Computed values

compound  space group  functional  remark  energy relative to the R-3 order [meV/atom]
BiInF$_6$  P3  HSE06  doubtful: it relaxed to a cell whose proportions differ from the given one's by over 8%  3.701